Computed values

Within HISS, Sc2TaPt3 (space group Immm) is found to have a lowest optical phonon at the zone centre (negative if imaginary) of 66.28 cm⁻¹.
Within PET-MAD-S 1.6 (machine-learned potential), InNaCs2I4 (space group No. 10) is found to have a lowest optical phonon at the zone centre (negative if imaginary) of 22.30 cm⁻¹.